DFT results

compound  symmetry  system  theory  remark  result
CsRbNa2S2  P4mm  -  MACE-MPA-0+D3(BJ) (machine-learned potential)  -  atomic volume 28 Å^3/atom
Ag2Cu2TiS4  I-42m  -  a model fitted to full electron-phonon transport (PBEsol, on bands fitted to HSE06's, with spin-orbit coupling)  not converged  p-type PF_max (averaged over directions, model fitted to full electron-phonon matrix elements) 22 μW/(cm K²); maximum n-type power factor (direction-averaged, from a model fitted to full matrix elements) 23 μW/(cm K²)
NiPt2Te6  C2/m  -  r2SCAN+rVV10  -  bare Drude plasma energy 2.88 eV; minimum unscreened plasma energy over polarizations 2.60 eV; lowest plasmon energy 18.17 eV; solar absorptance of an opaque sample 50 %; daylight transmission at 10 nm thickness 24 %; hyperbolic spectral bandwidth Δ(ħω) 0.00 eV
ZrNiP2  P4/nmm  -  r2SCAN meta-GGA  metallic, and in good metals electrons carry most of the heat  electron thermal conductivity ke at 300 K (WF law) 28 W/m-K; bulk modulus divided by modulus of rigidity 1.98; longitudinal speed of sound 6.68 km/s; sound velocity vT (shear mode) 3.67 km/s; average elastic wave velocity vm 4.09 km/s; characteristic Debye temperature Θ 500 K; minimum phonon thermal conductivity 1.3 W/m-K
(10-1) LiLu2BiO6 surface  P21/c  -  r2SCAN meta-GGA  -  surface ionization potential 6.2 eV
Y5Cu2Ag  I4/mcm  -  r2SCAN meta-GGA  -  Y 4d orbital occupancy per atom 2.1; normalized first moment of the occupied Y 4d projected density of states about EF -1.46 eV; Cu 3d orbital occupancy per atom 9.7; normalized first moment of the occupied Cu 3d projected density of states about EF -3.38 eV; Ag 4d orbital occupancy per atom 9.7; normalized first moment of the occupied Ag 4d projected density of states about EF -5.06 eV
NaAgMoO4  Pnma  -  r2SCAN shifted to the HSE06 gap  -  n∞ 1.99; high-frequency relative permittivity 3.94; n at 589 nm 2.04; birefringence in the long-wavelength limit 0.081; birefringence at 589 nm 0.100; Abbe value 25
HfSiO4  I41/amd  P_{Si}-Y_{Hf} pair  HSE06 hybrid DFT  -  trap level Et − Ev (+1/0) 0.01 eV; trap depth Ec − Et (+1/0) 7.23 eV; trap level Et − Ev (0/−2) 5.97 eV; trap depth Ec − Et (0/−2) 1.27 eV
Mg2Hf3Ta2N8H2  R-3m  -  r2SCAN meta-GGA  -  formation energy from the elements -1.4 eV/atom
Y2Ni3AlGe4  P-4m2  -  r2SCAN meta-GGA  -  Y 4d contribution to N(EF) in states per eV per Y atom 0.36; Ni 3d contribution to N(EF) in states per eV per Ni atom 0.40; Al 3p contribution to N(EF) in states per eV per Al atom 0.11; Ge 4s contribution to N(EF) in states per eV per Ge atom 0.046; Ge 4p contribution to N(EF) in states per eV per Ge atom 0.24
monoclinic HgCdO2(11-1)/hexagonal BN(0001)  -  -  r2SCAN+rVV10 with HSE06 band edges  -  valence band lineup (film measured from the substrate) -0.245 eV; conduction band lineup (film measured from the substrate) -3.91 eV
CaNi2O4  P-1  -  HSE06 hybrid DFT  -  calculated band-gap energy 2.4 eV
SmNiRuGe2  I-4m2  -  DFT (PBEsol)  -  bulk modulus K 116 GPa
Cd2Zn3Se3Te2  R3m  +0.5% biaxial strain in the (11-20) plane  DFT (PBEsol)  -  lowest optical-branch frequency at the BZ center (negative for an imaginary mode) 25.16 cm-1
Nb2PtGa3  P63/mmc  -  r2SCAN meta-GGA  metallic, and in good metals electrons carry most of the heat  bulk modulus divided by modulus of rigidity 2.06; longitudinal speed of sound 5.38 km/s; sound velocity vT (shear mode) 2.92 km/s; average elastic wave velocity vm 3.26 km/s; characteristic Debye temperature Θ 389 K; minimum phonon thermal conductivity 1.0 W/m-K
(110) WMo2Cr surface  F-43m  8.7-Å-thick slab  DFT (PBEsol)  -  largest atomic spin magnetic moment 0.356 Bohr magnetons
FeCoGaGe  P4/mmm  SL with (m, n) = (2, 2)  r2SCAN meta-GGA  doubtful: it includes the strain energy of another functional's geometry  formation energy from the elements 0.1 eV/atom
CaZr2TeO8  Cmmm  self-localized hole  r2SCAN meta-GGA  -  polaron binding energy 0.57 eV; trap level above the valence band edge 1.86 eV; lattice deformation energy 1.29 eV; hopping barrier 0.30 eV
Sc5P2  P-1  -  r2SCAN meta-GGA  -  electronic density of states at the Fermi level N(EF) 0.72 per eV per atom
CoIn2Sn  Cmcm  -  r2SCAN meta-GGA  -  electronic density of states at the Fermi level N(EF) 0.36 per eV per atom
Ba2PdAg  P4/mmm  -  r2SCAN meta-GGA  -  mean Bader charge on barium atoms 1.15 e; mean Bader charge on palladium atoms -1.31 e; mean Bader charge on silver atoms -0.98 e
Sr3Ir3Zn  Cmcm  -  r2SCAN meta-GGA  -  mean Bader charge on strontium atoms 1.31 e; mean Bader charge on iridium atoms -1.33 e; mean Bader charge on zinc atoms 0.06 e
CaPd2InGa  P4/nmm  -  r2SCAN meta-GGA  -  real part of the dielectric function at 633 nm -13; Im(ε) at 633 nm 10
SrDy2Al2O7  I4/mmm  -  r2SCAN meta-GGA  -  formation energy from the elements -3.6 eV/atom